DFT results

According to WC, rhombohedral SrCuF6 in R-3m has a calculated electronic band gap of 0.0 eV.

According to OFR2, cubic CrFeSi2 in Fm-3m has a calculated electronic band gap of 0.0 eV.